Calculated properties

1. MnFeCo3Ni3 (P-4m2): WC (remark: another spin order may be lower) magnetic moment per formula unit 10.83 μB
2. tetragonal ZrCuSi$_2$ (zirconium copper silicide) (No. 129): DFT (r2SCAN) magnetic moment per formula unit 0.00 μB